DFT results

V6N2O (space group P-31m) by DFT-PBEsol => bulk modulus K 249 GPa
AlZn4Ca2Si3 (space group P-4m2, tetragonal) by DFT-r2SCAN => bulk modulus K 75 GPa
InPtPd2 (space group P4/mmm, tetragonal) by DFT-r2SCAN => bulk modulus K 180 GPa
SnAuLi2 (space group F-43m, cubic) by DFT-r2SCAN => bulk modulus K 65 GPa
TlAuPd2 (space group Pm-3m, cubic) by PET-MAD-S 1.6 (machine-learned potential) => bulk modulus K 121 GPa
Tl3AsO4 (space group P63) by DFT-r2SCAN => bulk modulus K 11 GPa
AuLi2GeTe4 (space group I-42m, tetragonal) by r2SCAN+rVV10 => bulk modulus K 32 GPa
Hf3SrN4 (space group R-3m, rhombohedral) by DFT-r2SCAN => bulk modulus K 214 GPa
Sr3Ca3Ga4P8 (space group C2) by MACE-MPA-0+D3(BJ) (machine-learned potential) => bulk modulus K 58 GPa
quadruple perovskite Co4Cu3YO12 by r2SCAN+U => bulk modulus K 249 GPa
FeVB2O6 (space group P312, trigonal) by r2SCAN+U => bulk modulus K 194 GPa
Zn5HgS5Se (space group P3m1, trigonal) by PET-MAD-S 1.6 (machine-learned potential) => bulk modulus K 68 GPa
Ca8As5Se (space group I-4) by r2SCAN+rVV10 => bulk modulus K 50 GPa
Mo4W3 (space group I4/mmm, tetragonal) by DFT-PBEsol => bulk modulus K 298 GPa
In5Gd3O12 (space group R-3, rhombohedral) by DFT-r2SCAN => bulk modulus K 153 GPa
NiSc2Ge (space group P21/m, monoclinic) by DFT-r2SCAN => bulk modulus K 101 GPa
ZrNbVGe6 (space group P2) by PET-OMat-S (machine-learned potential) => bulk modulus K 130 GPa
ZnCu2La (space group P63/mmc, hexagonal) by DFT-r2SCAN => bulk modulus K 76 GPa
Cd2ZnTe2Se (space group P3m1) by r2SCAN+rVV10 => bulk modulus K 49 GPa
CuUO4 (copper(II) uranate) (space group P21/c, monoclinic) by DFT-r2SCAN => bulk modulus K 119 GPa
Nb3BiTe3 (space group P63/m, hexagonal) by r2SCAN+rVV10 => bulk modulus K 68 GPa
ZnMg5SSe5 (space group R3, rhombohedral) by PET-OMAD-S (machine-learned potential) => bulk modulus K 50 GPa
CdHgMg2Se4 (space group I-42m, tetragonal) by r2SCAN+rVV10 => bulk modulus K 52 GPa
Y2SeS2 (space group Pnma, orthorhombic) by DFT-r2SCAN => bulk modulus K 77 GPa
AlGaBAs3 (space group P3m1, trigonal) by SevenNet-0 (machine-learned potential) => bulk modulus K 72 GPa
Ag3Zr4 (space group I4/mmm, tetragonal) by DFT-r2SCAN => bulk modulus K 112 GPa
Li2SrSnTe2Se2 (space group Fmm2) by MACE-MPA-0 (machine-learned potential) => bulk modulus K 26 GPa
CsRbMg2As2 (space group P4mm) by PET-MAD-S 1.6 (machine-learned potential) => bulk modulus K 22 GPa
Cr2BaSi2O7 (space group Pnma, orthorhombic) by r2SCAN+U => bulk modulus K 90 GPa
Fe2TiSi (space group Fm-3m) by r2SCAN+rVV10 => bulk modulus K 256 GPa
CaSb3 (space group P-1) by r2SCAN+rVV10 => bulk modulus K 37 GPa
AuSrBaO3 (space group C2/m, monoclinic) by DFT-r2SCAN => bulk modulus K 90 GPa